First-principles data

When YNi3Be in No. 221 is calculated with r²SCAN, the magnetic moment is 0.46 μB/formula unit.
When CoTaNbO6 in No. 8 is calculated with GGA-PBE (remark: another spin order may be lower), the magnetic moment is 3.00 μB/formula unit.
When CaSi10N14 in P3m1 is calculated with r²SCAN, the magnetic moment is 0.00 μB/formula unit.
We ran r²SCAN on TiPdCoGa in No. 216 (remark: other calculations of this phase find no net moment) and found that its magnetic moment is 1.87 μB/formula unit.
We ran r²SCAN on magnesium metaphosphate (MgP2O6) in No. 15 and found that its magnetic moment is 0.00 μB/formula unit.
When Sr2Bi2Te5 in No. 164 is calculated with vdW-DF-cx, the magnetic moment is 0.00 μB/formula unit.
We ran r²SCAN on PtSi2As2 in No. 14 and found that its magnetic moment is 0.00 μB/formula unit.
When Y2Bi2O in C2/m is calculated with r2SCAN+rVV10, the magnetic moment is 0.00 μB/formula unit.